compound  symmetry  case  experiment  functional  remark  result
Tb$_{2}$Fe$_{2}$CSi$_{2}$  C2/m  (010) facet, 7.8 Å thick film  -  PBEsol+DMFT  -  electronic heat capacity coefficient γ 15.190 mJ/(mol K²)
Ba$_{8}$PdIn$_{2}$  C2/m  -  -  r²SCAN  -  energy above hull 42 meV/atom; cohesive energy 2.63 eV/atom; states at Fermi level 0.42 per eV per atom; unenhanced Sommerfeld coefficient 10.8 mJ/(mol K²); density 4.87 g/cm³
ZrAl2Ga  I4/mmm  -  -  r²SCAN  -  mean linear thermal expansion coefficient at 300 K 10.23 10⁻⁶/K; thermal expansion coefficient across the c axis at 300 K 9.779 10⁻⁶/K; thermal expansion coefficient along the c axis at 300 K 11.12 10⁻⁶/K; mean Grüneisen parameter at 300 K 1.543; heat capacity at constant pressure at 300 K 93.56 J/(mol K); entropy at 298.15 K 113.68 J/(mol K)
HoAuGe  P63mc  -  -  r²SCAN  4f levels left out  energy above hull 0.0 meV/atom; states at Fermi level 0.11 per eV per atom; unenhanced Sommerfeld coefficient 0.78 mJ/(mol K²); density 11.73 g/cm³; formation energy with spin-orbit coupling -0.921 eV/atom
Y$_{3}$RhPt$_{2}$InGe$_{2}$  Amm2  -  -  r²SCAN  -  energy above hull 51 meV/atom; cohesive energy 5.46 eV/atom; states at Fermi level 0.43 per eV per atom; unenhanced Sommerfeld coefficient 9.00 mJ/(mol K²); density 9.44 g/cm³; formation energy with spin-orbit coupling -1.077 eV/atom
Hf$_{3}$NbC$_{3}$N  Amm2  -  -  PBEsol+DMFT  -  electronic heat capacity coefficient γ 5.040 mJ/(mol K²)
CaSO4  P6222  -  standard entropy = 25.9 cal/(mol K) (soluble, β)  a learned potential, harmonic, on a structure that the potential relaxed and DFT didn't  -  ratio of the lowest phonon gap's upper edge to its lower (1 if there is no gap) by a learned potential 1.22; zero-point energy by a learned potential 93.2 meV per atom; vibrational entropy at 298 K by a learned potential 106.8 J/(mol K)
Ag$_{3}$Mg$_{4}$F$_{12}$  Im$\bar{3}$  -  -  r²SCAN  -  energy above hull 22 meV/atom; cohesive energy 4.23 eV/atom; states at Fermi level 0.80 per eV per atom; unenhanced Sommerfeld coefficient 35.9 mJ/(mol K²); density 4.61 g/cm³
CoSbS  P21/c  -  -  PBEsol+DMFT  -  electronic heat capacity coefficient γ 0.882 mJ/(mol K²)
TiV$_{3}$  P4/nmm  -  V0.75Ti0.25 (alloy, bcc, Im-3m): Sommerfeld coefficient = 10.6 mJ/(mol K²) (normal state)  PBEsol+DMFT  -  electronic heat capacity coefficient γ 21.284 mJ/(mol K²)
Zr6NbIn  Pm-3  -  -  r²SCAN  -  energy above hull 88 meV/atom; cohesive energy 5.43 eV/atom; states at Fermi level 1.37 per eV per atom; unenhanced Sommerfeld coefficient 25.84 mJ/(mol K²); density 7.06 g/cm³
YRh$_{8}$P$_{2}$  C2/m  -  -  r²SCAN  -  energy above hull 65 meV/atom; cohesive energy 5.59 eV/atom; states at Fermi level 0.67 per eV per atom; unenhanced Sommerfeld coefficient 17.5 mJ/(mol K²); density 9.96 g/cm³
TiCo4Ni  F-43m  -  -  PBEsol+DMFT  -  electronic heat capacity coefficient γ 80.28 mJ/(mol K²)
Fe$_{0.67}$B$_{0.15}$Mo$_{0.1}$Al$_{0.08}$ metallic glass  -  -  -  r²SCAN  a learned potential made the glass  vibrational entropy at 300 K 3.18 k_B per atom; zero-point energy 45.4 meV/atom
monoclinic Cl₆HoNa₃  No. 14  -  -  r²SCAN+rVV10  -  isochoric heat capacity (50 K) 94 J/(mol K); isochoric heat capacity (100 K) 174 J/(mol K); isochoric heat capacity (200 K) 224 J/(mol K); isochoric heat capacity (298 K) 238 J/(mol K); isochoric heat capacity (600 K) 246 J/(mol K); isochoric heat capacity (1000 K) 248 J/(mol K)
full-Heusler Rh$_{2}$HfIn  -  -  -  r²SCAN  -  energy above hull 23 meV/atom; cohesive energy 5.76 eV/atom; states at Fermi level 0.67 per eV per atom; unenhanced Sommerfeld coefficient 6.28 mJ/(mol K²); density 12.42 g/cm³; formation energy with spin-orbit coupling -0.851 eV/atom
Ti$_{2}$Pt$_{2}$InBi  I$\bar{4}$2d  -  -  r²SCAN  -  vibrational entropy (50 K) 25.2 J/(mol K); vibrational entropy (100 K) 76.8 J/(mol K); vibrational entropy (200 K) 159.0 J/(mol K); vibrational entropy (298 K) 214.2 J/(mol K); vibrational entropy (600 K) 316.2 J/(mol K); vibrational entropy (1000 K) 391.8 J/(mol K)
NiV2O6  P-1  -  -  harmonic phonons in HSE06 (as a correction to r²SCAN's, with PBEsol+U's Born charges)  -  vibrational entropy at 298 K by HSE06 153.0 J/(mol K); harmonic heat capacity at 298 K by HSE06 160.2 J/(mol K); ratio of the lowest phonon gap's upper edge to its lower (1 if there is no gap) by HSE06 1.02; highest phonon at Γ without the LO shift by HSE06 1063 cm⁻¹; most imaginary phonon (negative, or 0 if there is none) by HSE06 0 cm⁻¹; lowest optical phonon at Γ (negative if imaginary) by HSE06 102 cm⁻¹
a-Se$_{0.57}$Ge$_{0.2}$Si$_{0.16}$Sb$_{0.07}$  -  -  -  r²SCAN+rVV10  a learned potential made the glass  vibrational entropy at 300 K 4.55 k_B per atom; zero-point energy 32.1 meV/atom
Sr$_{4}$FeNbO$_{8}$  Cmmm  -  -  r²SCAN+U  -  isochoric heat capacity (50 K) 63 J/(mol K); isochoric heat capacity (100 K) 151 J/(mol K); isochoric heat capacity (200 K) 248 J/(mol K); isochoric heat capacity (298 K) 290 J/(mol K); isochoric heat capacity (600 K) 332 J/(mol K); isochoric heat capacity (1000 K) 343 J/(mol K)
Ba$_{2}$RhBiN  P4/mmm  -  -  r²SCAN+rVV10  -  energy above hull 77 meV/atom; cohesive energy 4.28 eV/atom; states at Fermi level 0.39 per eV per atom; unenhanced Sommerfeld coefficient 4.60 mJ/(mol K²); density 7.22 g/cm³; formation energy with spin-orbit coupling -0.770 eV/atom
TaNbB$_{3}$  Cmcm  -  -  r²SCAN  -  energy above hull 0.0 meV/atom; cohesive energy 7.41 eV/atom; states at Fermi level 0.26 per eV per atom; unenhanced Sommerfeld coefficient 3.10 mJ/(mol K²); density 10.16 g/cm³; formation energy with spin-orbit coupling -0.821 eV/atom
Sr$_{2}$Ca$_{5}$Sn$_{3}$N$_{2}$  Cmmm  -  -  r²SCAN  -  energy above hull 26 meV/atom; cohesive energy 3.67 eV/atom; states at Fermi level 0.15 per eV per atom; unenhanced Sommerfeld coefficient 4.1 mJ/(mol K²); density 4.10 g/cm³; formation energy with spin-orbit coupling -0.887 eV/atom
NiPt5Cu4  P4/mmm  -  -  r²SCAN  -  energy above hull 19 meV/atom; cohesive energy 5.02 eV/atom; states at Fermi level 0.68 per eV per atom; unenhanced Sommerfeld coefficient 16.0 mJ/(mol K²); density 15.95 g/cm³; formation energy with spin-orbit coupling -0.141 eV/atom
Rh$_{2}$NiAl  P4/mmm  -  -  r²SCAN  -  energy above hull 24 meV/atom; cohesive energy 5.35 eV/atom; states at Fermi level 0.88 per eV per atom; unenhanced Sommerfeld coefficient 8.32 mJ/(mol K²); density 9.47 g/cm³
YPd$_{4}$Ga$_{6}$  P$\bar{6}$m2  -  -  r²SCAN  -  energy above hull 58 meV/atom; cohesive energy 4.05 eV/atom; states at Fermi level 0.35 per eV per atom; unenhanced Sommerfeld coefficient 9.0 mJ/(mol K²); density 8.40 g/cm³
CuCoP  P4/nmm  -  -  PBEsol+DMFT  -  electronic heat capacity coefficient γ 7.854 mJ/(mol K²)
LaRhSe$_{3}$  Pnma  -  -  r²SCAN, harmonic, at constant volume  -  harmonic heat capacity at 298 K by r2SCAN 119.0 J/(mol K)
VRuRhPt  Pmmm  -  -  PBEsol  -  lowest optical phonon at the zone centre (negative if imaginary) 57.71 cm⁻¹; mean linear thermal expansion coefficient at 300 K 8.187 10⁻⁶/K; mean Grüneisen parameter at 300 K 2.521; heat capacity at constant pressure at 300 K 97.28 J/(mol K); entropy at 298.15 K 125.76 J/(mol K)
Nb$_{2}$NiS$_{5}$  C2/m  -  -  r²SCAN  -  energy above hull 45 meV/atom; cohesive energy 5.06 eV/atom; states at Fermi level 0.36 per eV per atom; unenhanced Sommerfeld coefficient 6.72 mJ/(mol K²); density 4.60 g/cm³
Ca$_{2}$LaAu  Cmcm  -  -  r²SCAN  -  energy above hull 55 meV/atom; cohesive energy 3.32 eV/atom; states at Fermi level 0.99 per eV per atom; unenhanced Sommerfeld coefficient 9.32 mJ/(mol K²); density 5.18 g/cm³; formation energy with spin-orbit coupling -0.457 eV/atom
K$_{4}$CdP$_{2}$  R$\bar{3}$m  -  -  PBEsol  -  lowest optical phonon at the zone centre (negative if imaginary) 53.18 cm⁻¹; mean linear thermal expansion coefficient at 300 K 25.98 10⁻⁶/K; thermal expansion coefficient across the c axis at 300 K 34.31 10⁻⁶/K; thermal expansion coefficient along the c axis at 300 K 9.318 10⁻⁶/K; mean Grüneisen parameter at 300 K 1.208; heat capacity at constant pressure at 300 K 172.76 J/(mol K)